amorphous Y2O3, holes trapped by the film itself; HSE06 (remark: this method missed its lab check; a learned potential made the glass); standard deviation of the site distribution of vertical levels for the +1 to 0 transition, referenced to the valence band top 0.39 eV
amorphous TeO2, N in an interstitial position (N_i); HSE06 (remark: this method missed its lab check; a learned potential made the glass); standard deviation of the site distribution of vertical levels for the +1 to 0 transition, referenced to the valence band top 0.19 eV; standard deviation of the site distribution of vertical levels for the 0 to +1 transition, referenced to the valence band top 0.25 eV; standard deviation of the site distribution of vertical levels for the -1 to 0 transition, referenced to the valence band top 0.30 eV; standard deviation of the site distribution of vertical levels for the -2 to -3 transition, referenced to the valence band top 0.30 eV
amorphous TiO2, W on Ti's site; HSE06 (remark: this method missed its lab check; a learned potential made the glass); standard deviation of the site distribution of vertical levels for the +1 to +2 transition, referenced to the valence band top 0.17 eV; standard deviation of the site distribution of vertical levels for the 0 to +1 transition, referenced to the valence band top 0.30 eV
amorphous Al2MgO4, holes trapped by the film itself; HSE06 (remark: this method missed its lab check; a learned potential made the glass; only 2 of 6 sites gave a value); standard deviation of the site distribution of vertical levels for the +2 to +1 transition, referenced to the valence band top 0.01 eV
amorphous ZrSiO4, Fe incorporated on the Si site (FeSi); HSE06 (remark: this method missed its lab check; a learned potential made the glass; only 2 of 6 sites gave a value); standard deviation of the site distribution of vertical levels for the 0 to +1 transition, referenced to the valence band top 0.28 eV; standard deviation of the site distribution of vertical levels for the -3 to -2 transition, referenced to the valence band top 0.47 eV
amorphous SiN1.333, Br in an interstitial position (Br_i); HSE06 (remark: this method missed its lab check in oxides; a learned potential made the glass; only 2 of 6 sites gave a value); standard deviation of the site distribution of vertical levels for the -1 to 0 transition, referenced to the valence band top 0.25 eV